Calculations on BMnW (Pnma) with r²SCAN yield a DOS at EF with SOC of 0.32 per eV per atom and an E_coh (SOC) of 6.02 eV/atom.